We ran r2SCAN+U on Sr2CrO4Cl [Pbcm] and found that its rms displacement at 298 K (Sr, a) is 0.093 Å, its rms displacement at 298 K (Sr, b) is 0.088 Å, its rms displacement at 298 K (Sr, c) is 0.096 Å, its rms displacement at 298 K (Cr, a) is 0.073 Å, its rms displacement at 298 K (Cr, b) is 0.078 Å and its rms displacement at 298 K (Cr, c) is 0.078 Å.
When BiSr4O7 [P21, no. 4] is calculated with DFT-r2SCAN, the rms displacement at 298 K (O, a) is 0.098 Å, the rms displacement at 298 K (O, b) is 0.118 Å and the rms displacement at 298 K (O, c) is 0.106 Å.
When MnGeTeO6 [P312, no. 149] is calculated with r2SCAN+U, the rms displacement at 298 K (Mn, c) is 0.078 Å, the rms displacement at 298 K (Mn, perpendicular to c) is 0.084 Å, the rms displacement at 298 K (Ge, c) is 0.073 Å, the rms displacement at 298 K (Ge, perpendicular to c) is 0.057 Å, the rms displacement at 298 K (Te, c) is 0.065 Å and the rms displacement at 298 K (Te, perpendicular to c) is 0.054 Å.
We ran r2SCAN+rVV10 on NbS2Br2 [P-1] and found that its rms displacement at 298 K (Br, a) is 0.110 Å, its rms displacement at 298 K (Br, b) is 0.109 Å and its rms displacement at 298 K (Br, c) is 0.124 Å.